trigonal Al2 Ce1 Ge2 in P-3m1 was studied in DFT-r2SCAN, where its cell volume V equals 110.1 Å³, its number of atoms in the cell equals 5 and its volume per atom equals 22.01 Å³.

Within DFT-PBE, hexagonal B1 Ca1 Pt2 in P6₂22 is found to have a cell volume V of 198.6 Å³ and a number of formula units Z of 3.

CdI2-type SiS₂ in P-3m1 was studied in r²SCAN+D4, where its unit cell volume equals 54.99 Å³ and its number of atoms in the cell equals 3.

Within DFT-PBE, tetragonal Al1 Bi1 La2 O6 in P4/mmm is found to have a unit cell volume of 144.5 Å³ and a number of atoms in the cell of 10.

Within DFT-r2SCAN, monoclinic Cr7 Mg16 N24 S1 in Pm is found to have a cell volume V of 558.2 Å³ and a number of formula units Z of 1.

Within DFT-r2SCAN, VCrFeCo3 in P3m1 is found to have a unit-cell volume (Z = 1) of 70.38 Å³ and a volume per atom of 11.73 Å³.

Within r²SCAN+rVV10, marcasite-type RuAs₂ in Pnnm is found to have a cell volume of 100.3 Å³, a number of atoms in the cell of 6 and a volume per atom of 16.72 Å³.

triclinic Al1 In5 P1 Sb5 in P1 was studied in MACE-MPA-0 (machine-learned potential), where its unit-cell volume (12 atoms) equals 398.9 Å³ and its volume per atom equals 33.25 Å³.